Calculated properties

1. Nb6MoFe (space group I4/mmm): r2SCAN meta-GGA DOS at the Fermi level 0.75 per eV per atom
2. Bi2Si2Ti5 (space group Cmce, No. 64): r2SCAN meta-GGA DOS at the Fermi level 0.75 per eV per atom
3. Sc5Mg2Hf (space group I4/mmm): r2SCAN meta-GGA DOS at the Fermi level 0.84 per eV per atom
4. CuRu2Sc4 (space group R-3m, No. 166): r2SCAN meta-GGA DOS at the Fermi level 0.68 per eV per atom